First-principles data

Bi2SnIn3Ca3 (space group P-62m, #189) | r²SCAN+rVV10 (remark: elastically unstable) | stiffness coefficient c11: 42.9 GPa | stiffness coefficient c12: 51.3 GPa | stiffness coefficient c13: 28.1 GPa | stiffness coefficient c33: 59.1 GPa | stiffness coefficient c44: -2.2 GPa
HfMg2Sc3 (space group P4/mmm, #123) | DFT (r2SCAN) | stiffness coefficient c11: 119 GPa | stiffness coefficient c12: 8.7 GPa | stiffness coefficient c13: 48.6 GPa | stiffness coefficient c33: 74.7 GPa | stiffness coefficient c44: 61.6 GPa | stiffness coefficient c66: 19.2 GPa
Sc2SbTe (space group P63/mmc) | r²SCAN+rVV10 | stiffness coefficient c11: 113 GPa | stiffness coefficient c12: 44.4 GPa | stiffness coefficient c13: 53.3 GPa | stiffness coefficient c33: 117 GPa | stiffness coefficient c44: 62.3 GPa
Pt4Mn (space group I4/m, #87) | DFT (r2SCAN) | stiffness coefficient c16: -15.7 GPa
AlCu2Sc3 (space group P4/mmm, #123) | DFT (r2SCAN) | stiffness coefficient c11: 130 GPa | stiffness coefficient c12: 66.2 GPa | stiffness coefficient c13: 73.9 GPa | stiffness coefficient c33: 126 GPa | stiffness coefficient c44: 65.9 GPa | stiffness coefficient c66: 67.5 GPa
ThCr2Si2-type Ir2HoSi2 | DFT (r2SCAN) | stiffness coefficient c11: 339 GPa | stiffness coefficient c12: 151 GPa | stiffness coefficient c13: 109 GPa | stiffness coefficient c33: 327 GPa | stiffness coefficient c44: 108 GPa | stiffness coefficient c66: 157 GPa
ordered Hf1.5Ti0.5Ru (space group P4/mmm, #123) | DFT (r2SCAN) | stiffness coefficient c11: 320 GPa | stiffness coefficient c12: 88.8 GPa | stiffness coefficient c13: 98.4 GPa | stiffness coefficient c33: 215 GPa | stiffness coefficient c44: 81.6 GPa | stiffness coefficient c66: 63.1 GPa
Sn4Al2Ca3 (space group C2/m, #12) | DFT (r2SCAN) | stiffness coefficient c46: 3.4 GPa
C12H8Cl2FeO4S8 (space group P-1) | r²SCAN+rVV10 | stiffness coefficient c44: 12.5 GPa | stiffness coefficient c55: 11.3 GPa | stiffness coefficient c66: 9.6 GPa | stiffness coefficient c14: 1.6 GPa | stiffness coefficient c15: -0.6 GPa | stiffness coefficient c16: 0.7 GPa
Au5Ag (space group Cmmm, #65) | DFT (r2SCAN) | stiffness coefficient c44: 28.6 GPa | stiffness coefficient c55: 37.2 GPa | stiffness coefficient c66: 28.4 GPa
Sr2GaSiP (space group P21/m) | r²SCAN+rVV10 | stiffness coefficient c46: -2.2 GPa
InTeO3Cl (space group P21/c, #14) | r²SCAN+rVV10 | stiffness coefficient c46: -7.8 GPa